Calculations on Au2 Ca1 Y1 (Amm2, no. 38) with r²SCAN yield a N(E$_{F}$) with SOC of 0.49 per eV per atom.
Calculations on NbVW (Imma) with r²SCAN yield a N(E$_{F}$) with SOC of 0.46 per eV per atom and a cohesive energy E$_{c}$ including the spin-orbit interaction of 6.26 eV per atom.